First-principles data

DFT-r2SCAN run on Mn5Al [Cmmm] finished: cell volume V (Z = 2) = 176.4 Å³